Simulation summary

compound, space group, functional, wavelength (dip in reflectance) [nm], reflectance (dip in reflectance) [%]
Sc4AuCBi, Cmcm, r2SCAN meta-GGA, 440, 39